Simulation summary

- KH4Cl5 (I41/a): HSE06 theoretical least direct gap 7.19 eV
- hexagonal bismuthyl fluoride (P6₃mc): r2SCAN theoretical least direct gap 3.71 eV [experiment: BiOF (P4/nmm): band gap 3.6 eV (direct)]
- monoclinic Na₃B₅O₉ (C2): r2SCAN theoretical least direct gap 4.28 eV
- tetragonal double perovskite Sr₂CdWO₆ (I4/m): HSE06 theoretical least direct gap 4.71 eV, density 6.92 g/cm³, energy above competing phases 19 meV/atom
- rhombohedral CuAl₃TaN₅ (R3m): HSE06 theoretical least direct gap 1.87 eV, density 5.88 g/cm³, energy above competing phases 66 meV/atom
- GeAs2Te4 (R-3m): HSE06 theoretical least direct gap 0.63 eV
- tetragonal Cd₂AlPN₄ (P4̄2m): r²SCANh theoretical least direct gap 2.52 eV, density 5.92 g/cm³, energy above competing phases 165 meV/atom
- orthorhombic Cs₃AgSi₄ (Pmmn): HSE06 theoretical least direct gap 1.83 eV
- tetragonal Ag₂CoBr₄ (I4̄2m): r²SCAN+rVV10 theoretical least direct gap 1.76 eV
- rhombohedral GaSiS (R3̄m): HSE06 theoretical least direct gap 1.85 eV
- orthorhombic CaHTeI (Pmn2₁): r²SCAN+rVV10 theoretical least direct gap 3.10 eV
- tetragonal AgAuBr₄ (I4/mcm): HSE06 theoretical least direct gap 1.49 eV